Calculated properties

Formula, Space group, Case, Method, Result
RbNdO2, R-3m, -, r²SCAN, highest phonon frequency 488 cm-1; highest longitudinal phonon frequency at gamma 483 cm-1; mean phonon frequency 220 cm-1; Debye temperature of the mean phonon frequency 422 K; widest phonon gap 10 cm-1; zero point energy 40.9 meV/atom
MnCo2Ga3, P4/mmm, -1.2% biaxial strain in the (110) plane, HLE17, net moment 0.70 μB/atom